Q: What does DFT-PBEsol give for ZnPb3SSe3 (space group Amm2) (remark: doubtful: the gap is so narrow that the bands may be inverted)?
A: The conduction-band effective mass is 0.17 m_0.

Q: What does TASK give for HgCd2Mg2Se5 (space group Imm2)?
A: The conduction-band effective mass is 0.22 m_0.

Task: estimate the r²SCAN+rVV10 result for GaSeBr (space group Pmn21).
Answer: conduction-band effective mass 0.31 m_0

Task: estimate the DFT-PBEsol result for CdBe4Se2Te3 (space group R3m) (remark: doubtful).
Answer: conduction-band effective mass 0.37 m_0

Q: What does r²SCAN+U give for Re2NiBa4O12 (space group R-3m)?
A: The conduction-band effective mass is 2.50 m_0.

Task: estimate the DFT-PBEsol result for KPO3 (space group R3m).
Answer: conduction-band effective mass 0.64 m_0

Task: estimate the DFT-r2SCAN result for Al3RbCs2F12 (space group R-3m).
Answer: conduction-band effective mass 0.49 m_0

Q: What does DFT-PBEsol give for PdCs2H2 (space group I4/mmm)?
A: The conduction-band effective mass is 0.35 m_0.